Computed values

lithium metaborate (LiBO<sub>2</sub>) (space group P2<sub>1</sub>/c); DFT-r2SCAN; bulk modulus: 62 GPa
Pd5Au4 (space group C2/m); DFT-r2SCAN; calculated band gap with spin-orbit coupling: 0.00 eV
MgHfRhIr (space group F-43m), (111) surface, ending in Rh over Hf; DFT-r2SCAN; work function: 4.3 eV
ZrIr<sub>2</sub>Pd (space group P4/mmm); BEEF-vdW; resistivity times mean free path, ρλ (in the basal plane): 8.346 10⁻¹⁶ Ω m²; resistivity times mean free path, ρλ (along c): 10.87 10⁻¹⁶ Ω m²